Simulation summary

Compound & Space group & Case & Theory & Remark & Result & observed \\
\hline
AgTaHf$_2$ & P4/mmm, tetragonal & - & r²SCAN & - & permittivity at 633 nm (ε1) -8.2; permittivity at 633 nm (ε2) 30 & - \\
RuCoTa & P6$_3$/mmc, hexagonal & Mössbauer signal from 99Ru nuclei & r²SCAN & - & isomer shift against Ru metal (Ru) 0.04 mm/s; quadrupole coupling (Ru) -0.01 mm/s; field gradient Vzz (Ru) -0.067 ×10²¹ V/m²; field gradient's asymmetry (Ru) 0.00 & - \\
rutile stannic oxide & - & oxygen divacancy & PBE0 & - & binding energy (positive if they attract) (v_O(+1) + v_O(+1) → v_O–v_O(+2)) 1.63 eV & - \\
FeCdCaF$_6$ & P4$_2$nm, tetragonal & - & HSE & - & computed least direct gap 2.83 eV & - \\
holmium oxysulfate & C2/c, monoclinic & - & r2SCAN shifted to the HSE06 gap & 4f levels left out & onset of direct absorption at 1 per μm 7.24 eV; computed onset above band gap 0.10 eV; onset of direct absorption at 10 per μm 7.53 eV; direct absorption at 589 nm 0.00 per μm; efficiency of an ideal solar cell 0.5 μm thick by direct absorption 0.0 % & - \\
NiFe$_2$Hf$_3$ & P4/mmm, tetragonal & ε = +3% along [100], all other strain components zero & HSE & - & lowest optical phonon at the zone centre (negative if imaginary) 35.74 cm⁻¹ & - \\
rhombohedral ULu$_6$O$_{12}$ & - & - & r²SCAN & - & bulk modulus 155 GPa & - \\
ordered InSe$_{0.25}$S$_{0.75}$ & Cm, monoclinic & biaxially strained by +0.5% in the (100) plane & rVV10 & - & computed smallest direct gap 0.165 eV & - \\
GeBi$_2$S$_2$Te$_2$ & Pmm2, orthorhombic & at a pressure of 0.5 GPa & HSE & - & computed smallest direct gap 0.255 eV & - \\
CaTm12H4O11F12 & P3m1 & - & r²SCAN & 4f moments left out & magnetic moment 0.00 μB per atom & - \\
AgP$_{15}$ & P$\bar{1}$, triclinic & - & r2SCAN+rVV10 & - & shear modulus 22.5 GPa; Young's modulus 54.2 GPa; Poisson ratio 0.21; density 2.93 g/cm³; hydrostatic bulk modulus 22.3 GPa; universal anisotropy index 3.1 & - \\
Sc$_6$PTe$_3$Se$_2$ & C2/m, monoclinic & - & r²SCAN & - & colour CIELAB (L*) 58; colour CIELAB (a*) 6; colour CIELAB (b*) 2; colour CIELAB (C*) 7 & - \\
CsIn3O5 & Pnma & - & r²SCAN & - & rms displacement along one axis at 0 K (Cs) 0.045 Å; rms displacement along one axis at 0 K (In) 0.035 Å; rms displacement along one axis at 0 K (O) 0.058 Å & - \\
Mn$_3$Sm$_2$Sb$_4$S$_{12}$ & C2/m, monoclinic & structure relaxed at the r²SCAN level & HISS & 4f levels left out & computed least direct gap 2.32 eV & optical gap 1.5 eV \\
WZn$_2$SrN$_4$ & I$\bar{4}$2m, tetragonal & - & r2SCAN shifted to the HSE06 gap & - & refractive index at 589 nm (across c) 2.61; refractive index at 589 nm (along c) 2.65 & - \\
Sc$_2$NiB$_4$O$_{10}$ & P2$_1$/c, monoclinic & - & r2SCAN+U & - & volume 8.3 Å³ per atom & - \\
TlErS2 & R-3m & - & r2SCAN+rVV10 & 4f levels left out & computed least direct gap 2.91 eV; computed band gap with spin-orbit coupling 1.47 eV; computed least direct gap with spin-orbit coupling 2.78 eV & - \\
Fe$_2$CdAsO$_4$ & C2/c, monoclinic & - & r2SCAN+U & - & distance to the next valence band of its spin 0.76 eV & - \\
Cu$_2$La$_2$CaO$_6$(101) surface & I4/mmm, tetragonal & d$_{slab}$ = 7.4 Å & HSEsol & - & density of states within about 0.2 eV of the Fermi level 0.349 states/eV per atom & - \\
Ta$_6$Ba$_3$Si$_4$O$_{26}$ & P$\bar{6}$2m, hexagonal & - & r²SCAN & - & refractive indices for light polarised (across c) 1.909; refractive indices for light polarised (along c) 2.048 & - \\
Ni$_4$CuLa$_5$Sr$_5$O$_{20}$ & P1, triclinic & - & r2SCAN+U & - & energy above hull 3 meV/atom; density 6.37 g/cm³ & - \\
ordered LiMg$_{0.25}$Cd$_{0.75}$ & P$\bar{4}$m2, tetragonal & - & r²SCAN & - & wavelength (dip in reflectance) 510 nm; reflectance (dip in reflectance) 15 % & - \\
ordered In$_{0.25}$Ga$_{0.5}$Al$_{0.25}$Sb & Cm, monoclinic & - & PET-OMAD-S (machine-learned potential) & - & elastic Debye temperature 230.9 K & - \\
tetragonal PbTiO$_3$(210)/tetragonal Ba$_3$TiS$_5$(001) heterojunction & - & - & r2SCAN+rVV10 with HSE06 band edges & - & valence offset (film less substrate) -1.20 eV; conduction offset (film less substrate) -0.55 eV & - \\
olivine-type ScLiSiO$_4$ & - & calculated at 300 K & r²SCAN & - & cubic forces at classical thermal displacements percent of harmonic 14; tunnelling percent of conductivity 13 & - \\
SrV2O4Se2 & P21 & - & r²SCAN & - & density 4.46 g/cm³; energy above competing phases 67 meV/atom; cohesive energy 5.30 eV/atom; states at Fermi level 0.19 per eV per atom & - \\
SnSrBa$_2$O & Imma, orthorhombic & - & r2SCAN+SOC & The undoped crystal's own electrons and holes change the coefficient by 10 μV/K or more up to 10¹⁹ per cm³ at 300 K, up to 10²⁰ at 600 K and up to 10²⁰ at 900 K, and the second set's often at heavier doping and lower temperature too. Those values, of which some even have their sign reversed, hang on the overlap, and on giving electrons and holes the same relaxation time. r2SCAN can close a real gap. HSE06 gives these bands no gap & undoped Seebeck coefficient (c, 300 K) -44 μV/K; undoped Seebeck coefficient (c, 600 K) -35 μV/K; undoped Seebeck coefficient (c, 900 K) -21 μV/K & - \\
ScCu2GaO4 & P-3m1 & at 4 GPa & PET-OMat-S+D3(BJ) (machine-learned potential) & - & mean lattice thermal conductivity at 300 K 9.185 W/(m K); lattice thermal conductivity across the c axis at 300 K 9.372 W/(m K); lattice thermal conductivity along the c axis at 300 K 8.812 W/(m K); mean lattice thermal conductivity at 300 K with a single isotope of each element 9.254 W/(m K) & - \\
Bi$_2$OS$_2$ & P4/nmm, tetragonal & S interstitial, under the most favorable growth conditions for the defect & r2SCAN+rVV10 with HSE06 band edges & - & formation energy with Fermi level in mid gap 1.79 eV & - \\
SnV$_3$ & Cmcm, orthorhombic & - & r²SCAN & - & plasma frequency 2.88 eV; rms Fermi velocity 2.53 ×10⁵ m/s; lowest plasma frequency 2.57 eV; highest plasma frequency 3.31 eV & - \\
Sc6Ru4FeCo & Pmmm & 1 + 1 superlattice & GGA-PBEsol & - & density 6.995 g/cm³; mean distance to the nearest neighbour 2.707 Å; lattice constant a 3.164 Å; lattice constant b 4.436 Å; lattice constant c 13.34 Å; mean distance from Co to its 8 nearest neighbours 2.712 Å & - \\
Ni4IrPt3 & C2/m & - & r²SCAN & - & mean Bader basin volume (Ni) 9.8 Å³; mean Bader basin volume (Ir) 15.9 Å³; mean Bader basin volume (Pt) 16.3 Å³ & - \\